DFT results

Compound  Space group  Method  E_hull [meV atom⁻¹]  Cohesive energy E_c [eV per atom]  Density ρ [g/cm3]
C12H5N5O2S6  P-1  r2SCAN+rVV10  413  4.92  1.91